Compound & Symmetry & Case & Theory & Surface ionization potential (IP) [eV] \\
\hline
CsAgHfTe$_3$ (cesium silver hafnium telluride) & P2$_1$/m, monoclinic & (10$\bar{1}$) slab & r2SCAN+rVV10 & 1.8 \\